{"formula": "V5Se2", "sg": "I4/mmm, no. 139", "case": "sheared by +1.5% between the [100] and [001] axes", "xc": "DFT-r2SCAN", "calculated Eg [eV]": 0.0}
{"formula": "Ag2PbF6", "sg": "P-1, no. 2", "xc": "DFT-HSE06", "calculated direct gap Eg^dir [eV]": 2.45, "calculated E_gap with SO coupling [eV]": 2.30}